{"compound": "Ti6ZnAl", "space_group": "P4/mmm", "method": "DFT-r2SCAN", "log moment slope with log volume": 4.59, "hydrostatic bulk modulus [GPa]": 108}
{"compound": "NiAs-type TiSe", "space_group": "P63/mmc", "method": "DFT-r2SCAN", "log moment slope with log volume": 2.88, "hydrostatic bulk modulus [GPa]": 73.0}
{"compound": "HfTiAgAu", "space_group": "P4mm", "method": "DFT-r2SCAN", "log moment slope with log volume": 4.80, "hydrostatic bulk modulus [GPa]": 132}
{"compound": "Ti6CoNi", "space_group": "I4/mmm", "method": "DFT-r2SCAN", "log moment slope with log volume": 5.63, "hydrostatic bulk modulus [GPa]": 125}